Simulation summary

Within r²SCAN, BaSc$_{2}$Ge$_{3}$O$_{10}$ (P2$_{1}$/m) is found to have a V$_{zz}$(Ba) of 17.3 ×10²¹ V/m², an EFG asymmetry (Ba) of 0.03, a magnitude of the Ba quadrupole coupling constant of 98.7 MHz, a highest pure quadrupole resonance frequency of barium of 49.3 MHz, a V$_{zz}$(Sc) of -3.30 ×10²¹ V/m² and an EFG asymmetry (Sc) of 0.96.

Within SevenNet-0 (machine-learned potential), Mg$_{4}$RhCd$_{2}$Ag (R$\bar{3}$m) is found to have a G$_{VRH}$ of 8.04 GPa, a VRH-averaged elastic modulus E of 23.13 GPa, a second-order elastic constant C$_{11}$ of 88.27 GPa, a second-order elastic constant C$_{12}$ of 53.45 GPa, a second-order elastic constant C$_{13}$ of 46.50 GPa and a second-order elastic constant C$_{33}$ of 91.49 GPa.

SrBiO(BO3) (P21/c) was studied in r²SCAN, where its Frohlich constant for electrons equals 2.87, its electron polaron binding energy equals 155 meV, its polaron-renormalized electron effective mass equals 1.4 m_e and its mean polar LO phonon energy equals 52 meV.

MgRh$_{5}$ (P$\bar{6}$2m) ((0001)-plane biaxial strain: +1%) was studied in r²SCAN, where its a equals 4.765 Å, its unit-cell edge length c equals 4.350 Å, its ρ equals 10.46 g/cm^3, its mean nearest-neighbour distance equals 2.686 Å, its shortest Rh nearest-neighbour distance equals 2.679 Å and its first-shell Rh bond distance (max.) equals 2.836 Å.

Pb$_{4}$Cd$_{2}$Se$_{5}$Te (P$\bar{3}$m1) ((0001)-plane biaxial strain: -0.75%) was studied in PET-MAD-S 1.6 (machine-learned potential), where its lowest ω$_{opt}$(Γ) (< 0 if imaginary) equals 25.26 cm⁻¹.

Within r²SCAN, TlCuHfSe$_{3}$ (Cmcm) is found to have a Se 4p orbital occupancy per atom of 4.6 and a VBM-referenced center of mass of the occupied Se 4p partial DOS of -3.33 eV.

Within HSE06 + spin-orbit coupling, BiInSe$_{2}$ (C2/m) is found to have an intrinsic Seebeck coefficient along the direction of highest electrical conductivity at 300 K of 62 μV/K, an intrinsic Seebeck coefficient along the direction of highest electrical conductivity at 600 K of 100 μV/K, an intrinsic Seebeck coefficient along the direction of highest electrical conductivity at 900 K of 114 μV/K, a thermoelectric power of the undoped crystal along its second-best conducting axis at 300 K of -30 μV/K, a thermoelectric power of the undoped crystal along its second-best conducting axis at 600 K of -55 μV/K and a thermoelectric power of the undoped crystal along its second-best conducting axis at 900 K of -74 μV/K.

dreyerite (bismuth vanadium tetraoxide) was studied in revTPSS, where its shear modulus (isotropic average) equals 36.2 GPa, its orientation-averaged Young's modulus equals 98.5 GPa, its polycrystalline Poisson's ratio ν equals 0.360, its second-order elastic constant C$_{11}$ equals 191 GPa, its second-order elastic constant C$_{12}$ equals 43.4 GPa and its second-order elastic constant C$_{13}$ equals 86.0 GPa.

Within HSE, Au on Ga's site in beta-Ga2O3 (C2/m) (site 4i at 0.34 0 0.19) is found to have a PL band width W(300 K) for electron capture by the +1 state of 0.72 eV.

CoCu$_{6}$Al (Pmmm) was studied in r²SCAN, where its a equals 3.615 Å, its unit-cell edge length b equals 3.631 Å and its unit-cell edge length c equals 7.168 Å.

Within r²SCAN, titanite-type CaAlSiO$_{4}$F (T = 600 K) is found to have a median free path of the heat carriers of 4.1 nm, a median v$_{g}$ (heat carriers) of 3.8 km s⁻¹ and a κ-weighted median phonon relaxation time of 1.2 ps.

Within r2SCAN+rVV10, NbCoSe$_{2}$ (P$\bar{4}$m2) ((001)-plane biaxial strain: +2.4%) is found to have a DOS within ~0.2 eV of E$_{F}$ of 0.514 states/eV per atom, an average electron speed at the Fermi level of 2.421 10⁵ m/s, a spin polarization P close to the Fermi level of 15.04 %, a maximum local spin moment of 1.453 μ_B, an orbital part of the moment on the most strongly magnetic element of 0.050 μ_B and an E(ε) − E(0) of 10.27 meV/atom.

Within r²SCAN, Ca$_{2}$Ir$_{2}$Zn$_{3}$Sn (Cm) is found to have a Sn 5p orbital occupancy per atom of 3.2 and a normalized first moment of the occupied Sn 5p projected density of states about E$_{F}$ of -3.27 eV.

Within r2SCAN+rVV10, LaCeH2I4 (P-6m2) is found to have a m$_{e}$* in the ab plane of 43 m_e.

Within HSE, a pair made of oxygen on the nitrogen site and carbon on the nitrogen site in gallium mononitride is found to have a pair binding energy (Fermi energy at mid-gap, positive means attraction) of 0.52 eV, a pair binding energy (Fermi energy at the conduction band edge, positive means attraction) of 0.52 eV and a pair binding energy (neutral pair from neutral constituents, positive means attraction) of 2.93 eV.

MgV$_{2}$O$_{2}$F$_{8}$ (C2/m) was studied in r2SCAN+rVV10, where its phonon free energy F$_{ph}$(50 K) equals 66 meV/atom, its phonon free energy F$_{ph}$(100 K) equals 64 meV/atom, its phonon free energy F$_{ph}$(200 K) equals 53 meV/atom, its phonon free energy F$_{ph}$(298 K) equals 34 meV/atom, its phonon free energy F$_{ph}$(600 K) equals -59 meV/atom and its phonon free energy F$_{ph}$(1000 K) equals -238 meV/atom.

A neutral missing palladium atom in La$_{3}$Pd$_{4}$Ge$_{4}$ (Immm) (Wyckoff 4i, x = 0, y = 0, z = 0.25, palladium-rich growth) was studied in r²SCAN, where its formation energy without structural relaxation equals 1.78 eV and its ΔM$_{net}$ equals 0.0 μ_B.

the (0 0 1) Ti$_{3}$W surface (P2$_{1}$/m) (terminated by Ti over Ti and TiW) was studied in r²SCAN, where its vacuum work function equals 3.24 eV.

Within r²SCAN, BaYInO$_{4}$ (P2$_{1}$/c) (T = 300 K) is found to have a force from third-order IFCs as % of that from second-order IFCs at classical thermal displacements of 17, a percent of heat-carrying phonon scattering due to four-phonon processes of 6 and an off-diagonal contribution to lattice thermal conductivity in percent of 15.

SbTe$_{5}$ (P2/m) ((001)-plane biaxial strain: +3%, cell clamped out of plane) was studied in GGA-PBEsol, where its lowest ω$_{opt}$(Γ) (< 0 if imaginary) equals -31.21 cm⁻¹.

BiGa$_{2}$Al(BO$_{3}$)$_{4}$ (C2) was studied in r²SCAN, where its maximum thickness-shear electromechanical coupling coefficient k² equals 3.1 %, its maximum effective transverse piezoelectric coefficient e$_{31}$,f equals 0.79 C/m² and its maximum energy harvesting figure of merit equals 5.8 GPa.

MgZr$_{2}$Au$_{3}$ (P4/mmm) was studied in r²SCAN, where its formation energy equals -0.57 eV per atom.

Within r²SCAN, Ba$_{3}$Pt$_{4}$Zn$_{2}$In$_{2}$ (P$\bar{3}$m1) is found to have an ε$_{2}$^inter(3 eV) of 9.9 and an ε$_{2}$^inter(5 eV) of 4.0.

Ba2LaF8 (Immm) was studied in r²SCAN, where its magnetization M equals 0.09 μB per atom.

Fluorine on the selenium site in Ag$_{2}$InAlSe$_{4}$ (I$\bar{4}$) (at the chemical potential limit most favorable to the defect) was studied in r2SCAN+rVV10 with HSE06 band edges, where its ΔE$_{f}$(q = +1) with the Fermi energy at the VBM equals 1.02 eV and its ΔE$_{f}$(q = -1) with the Fermi energy at the VBM equals 3.04 eV.

V3Pd on SiGe(110) was studied in r²SCAN, where its γ$_{int}$ equals 0.29 J m-2.

Within r²SCAN, YZnSn$_{2}$ (P4/nmm) is found to have a calculated band gap of 0.00 eV.

CuZn$_{2}$Ga (Pmmn) was studied in r²SCAN, where its density of states at the Fermi energy equals 0.22 per eV per atom.

The (001) surface of Tm2NiSn6 (Cmmm) (ending in half a plane of Tm2Sn2 over NiSn4) was studied in r²SCAN, where its vacuum work function equals 3.47 eV.

Sr$_{2}$OBr$_{2}$ (Ibam) was studied in r2SCAN+rVV10, where its O 2p orbital occupancy per atom equals 5.4, its VBM-referenced center of mass of the occupied O 2p partial DOS equals -0.39 eV, its Br 4p orbital occupancy per atom equals 5.7 and its VBM-referenced center of mass of the occupied Br 4p partial DOS equals -2.13 eV.

Within r²SCAN, the 197Au Mössbauer spectrum of Sc2NiAu (Fm-3m) is found to have a quadrupolar splitting for Au of 0.00 mm/s.

Within r²SCAN, Cs$_{2}$Mo$_{3}$O$_{9}$(TeO$_{3}$) (P6$_{3}$) is found to have an average atomic basin volume of cesium from Bader analysis of 35.9 Å3, an average atomic basin volume of molybdenum from Bader analysis of 8.9 Å3, an average atomic basin volume of tellurium from Bader analysis of 17.3 Å3 and an average atomic basin volume of oxygen from Bader analysis of 14.8 Å3.